| Formula | Space group | Case | Functional | Remark | Result |
|---|---|---|---|---|---|
| BaGdAgSe₃ | Cmcm, orthorhombic | - | r²SCAN+rVV10 | - | normalized first moment of the occupied Gd 4f projected density of states about the VBM -4.87 eV; n(Se 4p) per atom summed over filled states 4.9; normalized first moment of the occupied Se 4p projected density of states about the VBM -2.16 eV |
| AgCu₃F₇ | C2/m, monoclinic | - | r²SCAN+U | - | total magnetic moment per atom 0.0 μB/atom |
| Zr₂CI₂ | P3̄m1, trigonal | - | r²SCAN, from the optical spectrum | - | ħω_p (Drude) 1.76 eV |
| In₂CrTiF₈ | P1̄, triclinic | at 300 K | r²SCAN+U+rVV10 | - | phonon frequency at 50% of cumulative κ_lat (grain size 100 nm) 191 cm^-1; phonon frequency at 90% of cumulative κ_lat (grain size 100 nm) 399 cm^-1 |
| MnPtCu₂ | I4/mmm, tetragonal | +4.5% uniaxial strain along [110] | r2SCAN meta-GGA | - | total magnetic moment per atom 1.1 μB/atom |
| Ti₅Zn | Cmmm, orthorhombic | - | r2SCAN meta-GGA | - | mean net atomic charge of Ti from Bader analysis 0.40 e; mean net atomic charge of Zn from Bader analysis -1.61 e |
| CaLaAsTe | R3m, rhombohedral | - | HSE06 hybrid DFT | - | calculated smallest direct band-gap energy Eg,dir 1.94 eV; calculated E_gap with SO coupling 1.06 eV; calculated SOC-corrected minimum direct gap 1.85 eV |
| C₁₀H₁₁N₃O₃ | P1̄, triclinic | - | HSE06 hybrid DFT | - | calculated electronic band gap 3.2 eV |
| YHg₃ | P6₃/mmc, hexagonal | - | r2SCAN meta-GGA | - | phonon cutoff energy 18 meV |
| Zn₆S₃Se₂Te | P4̄m2, tetragonal | - | HSE06 hybrid DFT | - | calculated electronic band gap 2.0 eV |
| TaCo₃S₄ | P4̄3m, cubic | - | SCAN | not the ground state | total magnetic moment per atom 0.8 μB/atom |
| Ca₂Pd₂In₃ | C2/m, monoclinic | - | r2SCAN meta-GGA | - | calculated electronic band gap 0.0 eV |
| LiBaAsF6 | P312 | - | r2SCAN meta-GGA | - | energy above the hull (EAH) 132 meV per atom; crystal binding energy relative to isolated atoms 4.29 eV/atom; calculated density 3.91 g/cc |
| Sc2OsPb | P4/mmm | - | r2SCAN meta-GGA | with spin-orbit coupling | decomposition energy (negative if stable) 36 meV per atom |
| CaMnGe | P4/nmm, tetragonal | at 600 K | r2SCAN meta-GGA | - | lattice contribution to the thermal conductivity parallel to a 3.7 W m-1 K-1; κL along b 3.7 W m-1 K-1; lattice thermal conductivity along the c axis 2.2 W m-1 K-1 |
| Sr₆Y₂Ga₄O₁₅ | C2, monoclinic | Y_Sr defect, site 2b at 0 0.94 0.5, in the growth that favours it most | r²SCAN with HSE06 band edges | further charges may be stable | charge-state +1 formation energy (EF at the VB maximum) -2.99 eV |